{"compound": "rocksaline MgMoN2", "method": "r²SCAN", "a-axis CTE at 300 K [10⁻⁶/K]": 5.3, "b-axis CTE at 300 K [10⁻⁶/K]": 5.3, "linear thermal expansion coefficient along the c axis at 300 K [10⁻⁶/K]": 6.1}
{"compound": "barium mercury antimonide Ba2HgSb2", "space_group": "Cmc21, orthorhombic", "method": "r2SCAN+rVV10", "average volume of barium atoms by Bader partitioning [Å^3]": 30.5, "average volume of mercury atoms by Bader partitioning [Å^3]": 30.6, "average volume of antimony atoms by Bader partitioning [Å^3]": 47.7}
{"compound": "anti-K2NiF4-type Ca4Sb2O", "method": "r2SCAN+rVV10", "size of the O NMR quadrupolar coupling CQ [MHz]": 2.00, "highest NQR transition frequency for O [MHz]": 0.601}
{"compound": "potassium thallium oxide KTlO2", "space_group": "R-3m, rhombohedral", "system": "Ba-on-K substitution, under the most favorable growth conditions for the defect", "method": "r2SCAN with HSE06 band edges", "remark": "further charges may be stable", "defect formation energy of the +1 charge state for EF at the valence band edge [eV]": -1.50}